Simulation summary

| Crystal | Space group | Case | Method | Result |
|---|---|---|---|---|
| monoclinic Sc4SeS5 | C2/m | N-on-S substitution, on the 4i (0.34, 0, 0.67) site | r²SCAN with HSE06 band edges | transition level (1+/1-) above E_v 0.56 eV; transition level (1+/1-) below E_c 0.43 eV |
| monoclinic Ag2Mn2GeS6 | C2/m | - | DFT (r2SCAN) | formation energy -0.53 eV per atom |